Simulation summary

Calculations on calcium manganese aluminum silicide (Ca3MnAl3Si2) (P-62m) with r2SCAN yield a product of resistivity and electron mean free path along the least favourable axis of 37.2 ×10⁻¹⁶ Ω m² and a degree of spin polarization of the current of -12 %.

With r2SCAN, we obtain for strontium yttrium iridium oxide (SrYIrO6) (P-31c) a product of resistivity and electron mean free path along the least favourable axis of 79.3 ×10⁻¹⁶ Ω m² and a degree of spin polarization of the current of 100 %.